First-principles data

Compound & Symmetry & Case & Theory & Debye temperature from elastic constants [K] \\
\hline
CuKMgSe$_2$ & P2/c & - & PBEsol & 168.0 \\
AuInPt$_2$ & P4/mmm & - & HSE06 & 256.9 \\
MoO$_6$Zn$_3$ & R3 & - & PBEsol & 356.5 \\
PtSnZr$_2$ & Amm2 & superlattice with 1/1 periodicity & MACE-MPA-0 (machine-learned potential) & 246.9 \\
CuHf & P4/nmm & - & HSE06 & 291.9 \\
calcium disulfide & Immm & - & LC-ωPBE & 282.7 \\
AgAuCa$_2$O$_4$ & C2/m & - & CAM-B3LYP & 362.1 \\
O$_4$PtTi & P2/m & - & PBEsol & 440.5 \\
LiScSSe & Cc & - & PBEsol & 206.0 \\
Hf$_3$NSi & Cmcm & - & PBEsol & 392.6 \\
AsBa$_4$Cl$_5$ & Immm & - & PBEsol & 185.6 \\
CsCu$_2$RbSSe & Amm2 & superlattice with 1/1 periodicity & PET-MAD-S 1.6 (machine-learned potential) & 147.3 \\